Calculated properties

r2SCAN gives Sc$_{6}$CoIr$_{5}$ [Cmmm, #65] a μ_0M_s of 0.025 T and a Fermi-level spin polarization of 34 %.

r2SCAN predicts that Hf$_{3}$Zn$_{2}$Ga$_{2}$ [Immm, #71] has a minimum Zn–Zn interatomic distance of 2.39 angstrom, a Zn–Ga nearest-neighbor distance of 2.47 angstrom, a Hf–Ga nearest-neighbor distance of 2.84 angstrom and a Hf–Zn nearest-neighbor distance of 2.89 angstrom.

r2SCAN+U gives MgMn2(PO4)2 [C2/c] a DOS effective mass m$_{d}$* of the conduction band of 0.51 m_0, a 300 K effective density of conduction-band states N$_{C}$ of 9.2e+18 cm^-3, a spacing of the two lowest conduction bands in the spin channel of the CBM of 0.39 eV, a hole effective mass of 7.8 m_0, a valence-band density-of-states effective mass of 7.8 m_0 and an effective DOS N$_{v}$ (T = 300 K) of 5.4e+20 cm^-3.

r2SCAN+rVV10 predicts that Tl$_{2}$IrBr$_{2}$Cl$_{4}$ [C2/m, #12] has a ΔH$_{f}$ of -0.89 eV per atom.

PBEsol predicts that V$_{2}$MoAl [P4$_{2}$/mmc, #131] (uniaxial strain ε = -0.5% along [110]) has a D(E) averaged from about 0.2 eV below to about 0.2 eV above E$_{F}$ of 1.387 states/eV per atom, an energy relative to the unstrained structure of 0.019 meV per atom and a uniaxial normal stress (compression negative) of -0.528 GPa.

r2SCAN predicts that Y$_{2}$PdAl [Fm$\bar{3}$m, #225] has a C$_{abs}$/V of a small sphere in water (400–700 nm) of 21 μm²/μm³ and a C$_{abs}$/V of a small sphere in water (700–1350 nm) of 11 μm²/μm³.

MACE-MPA-0 (machine-learned potential) predicts that Mo$_{6}$CuPt [Pm$\bar{3}$, #200] has a polycrystalline transverse sound velocity of 2.698 km/s and an elastic Debye temperature θ$_{D}$ of 363.8 K.

HSE06 gives a S vacancy defect (Vac$_\text{S}$) in Ag$_{2}$In$_{2}$SeS$_{3}$ [C2, #5] (crystallographic site 2b, atomic coordinates (0, 0.25, 0.5)) (remark: further charges may be stable) a (2+/0) defect level above the top of the valence band of 0.37 eV and a (2+/0) defect level below the bottom of the conduction band of 0.97 eV.

r2SCAN+rVV10 gives chlorofluoromethane [P2$_{1}$, #4] a number of electrons in occupied 2p states per F atom of 5.4 and a F 2p-band center vs. VBM (occupied states) of -4.15 eV.

r2SCAN predicts that NiCuZn$_{2}$ [P4/mmm, #123] has a Drude plasma energy of 7.4 eV, a root mean square electron velocity on the Fermi surface of 0.79 ×10⁶ m/s, a sum of the spin-up and spin-down DOS at the Fermi energy of 0.40 per eV per atom, an electron–phonon coupling constant λ of 0.21, a transport e-ph coupling strength (λ$_{tr}$) of 0.26 and a λ$_{tr}$-weighted median phonon energy of 16 meV.

HSE06 predicts that Ag$_{2}$AlGaO$_{4}$ [P2/m, #10] has an average Ga-site bond length (6 nearest neighbors) of 1.988 angstrom.

r2SCAN with HSE06 band edges gives a Mg substitutional on Al (Mg$_\text{Al}$) in YAM [P2$_{1}$/c, #14] (4e Wyckoff site, (x, y, z) = (0.35, 0.68, 0.89)) a (0/-) defect level above the top of the valence band of 1.53 eV and a (0/-) defect level below the bottom of the conduction band of 4.51 eV.

r2SCAN with HSE06 band edges predicts that interstitial H in LaVO4 [P21/c] has a full width at half maximum of the emission band at 300 K for hole capture at charge 0 of 0.73 eV.

HSE06 + spin-orbit coupling gives p-type conduction in SbSe$_{2}$ [C2/m, #12] a Seebeck coefficient α for a doping density of 1e+18/cm³ at 900 K of 689 uV/K, a Seebeck coefficient α for a doping density of 1e+19/cm³ at 900 K of 540 uV/K, a Seebeck coefficient α for a doping density of 1e+20/cm³ at 900 K of 342 uV/K and a Seebeck coefficient α for a doping density of 1e+21/cm³ at 900 K of 148 uV/K.

r2SCAN gives TaCrIr2 [I4/mmm] a principal component of the electric field gradient at the chromium site of -1.57 ×10²¹ V/m² and a Cr quadrupolar asymmetry parameter η$_{Q}$ of 0.54.

r2SCAN+U predicts that paraelectric lithium tantalate has a magnetization M of 0.00 Bohr magnetons per atom.

r2SCAN+U+rVV10 predicts that Cu$_{13}$O$_{7}$ [C2/m, #12] has a volume per atom of 13.0 Å³/atom.

r2SCAN predicts that a Ni substitutional on Li (Ni$_\text{Li}$) in lithium oxide [Fm$\bar{3}$m, #225] (1/32 substitution) (remark: doubtful: the run may have ended in a false, metastable or unconverged electronic or spin state) has a substitution energy E$_{sub}$ of 4.33 eV.

r2SCAN with HSE06's shift gives amorphous As33Ge32Se35 (remark: a learned potential made the glass) a n at 1550 nm of 3.510.

HSE06 gives Mg3PdO2(BO3)2 [C2/m] a calculated band-gap energy of 2.93 eV.

r2SCAN predicts that Sn$_{2}$CrTe$_{2}$F$_{2}$ [P$\bar{4}$m2, #115] ((001) in-plane biaxial strain of +1.5%) (remark: not the ground state) has a calculated band-gap energy of 0.00 eV.

r2SCAN gives Ag$_{4}$B$_{9}$Se$_{9}$ [P$\bar{1}$, #2] a DOS effective mass m$_{d}$* of the conduction band of 0.49 m_0, a 300 K effective density of conduction-band states N$_{C}$ of 8.7e+18 cm^-3, an E$_{CB2}$ − E$_{CB1}$ of 0.68 eV, a hole effective mass of 0.80 m_0, a valence-band density-of-states effective mass of 0.90 m_0 and an effective DOS N$_{v}$ (T = 300 K) of 2.1e+19 cm^-3.

r2SCAN predicts that CaMgAu$_{2}$ [R$\bar{3}$m, #166] has a DOS(E$_{F}$) of 0.43 per eV per atom.

LDA predicts that Au$_{4}$Ga$_{3}$Bi$_{3}$ [P3m1, #156] ((0001) in-plane biaxial strain of -0.5%) has a D(E) averaged from about 0.2 eV below to about 0.2 eV above E$_{F}$ of 0.426 states/eV per atom.

PBEsol+DMFT at 600 K predicts that MnZrO$_{3}$ [R3c, #161] (double counting: following, bands: pbesol, kelvin: 600) has a proportion of states on the magnetic ions at the poorer edge of the DMFT band gap, defined as 0 if the gap is absent or set by a broad band of 3 % and an average long-lived magnetic moment of the Mn atoms from DMFT of 4.83 μ_B.

PBEsol gives Sn$_{2}$GeSi [R3m, #160] a lowest zone-centre optic mode frequency (negative when imaginary) of 45.29 1/cm.

r2SCAN+rVV10 gives C6H4Cl2O2S [P21/c] an average atomic basin volume of carbon from Bader analysis of 8.4 Å^3, an average atomic basin volume of hydrogen from Bader analysis of 5.9 Å^3, an average atomic basin volume of oxygen from Bader analysis of 13.5 Å^3, an average atomic basin volume of sulfur from Bader analysis of 24.5 Å^3 and an average atomic basin volume of chlorine from Bader analysis of 30.7 Å^3.

r2SCAN+rVV10 with HSE06 band edges gives MoSe$_{2}$ (0001) contacted by CuAl$_{2}$ (101) (remark: this method failed a lab check: a barrier's change between two metals on one substrate) an electron Schottky barrier of 0.531 eV and a hole Schottky barrier of 0.870 eV.

MACE-MPA-0 (machine-learned potential) predicts that Ta$_{5}$RuGe$_{2}$ [P$\bar{4}$m2, #115] has a lowest zone-centre optic mode frequency (negative when imaginary) of 78.89 1/cm.

HSE06 + spin-orbit coupling predicts that conduction electrons in AgCd$_{2}$GaO$_{4}$ [I$\bar{4}$2m, #121] has a max. power factor/τ (T = 300 K) of 1.9 ×10¹⁰ W/(m K² s), a max. power factor/τ (T = 600 K) of 5.3 ×10¹⁰ W/(m K² s) and a max. power factor/τ (T = 900 K) of 9.4 ×10¹⁰ W/(m K² s).

r2SCAN predicts that the (10$\bar{1}$1) Mg$_{3}$Pt surface [P6$_{3}$/mmc, #194] (Mg-terminated, with 2 Mg beneath) has a direction-averaged surface stress (tensile positive) of 1.2 N/m.

r2SCAN+rVV10 predicts that Cd (0001) on a Mg$_{2}$GeO$_{4}$ (111) substrate has a closest atomic contact across the interface of 2.24 angstrom and a potential step due to the interface dipole of -1.23 eV.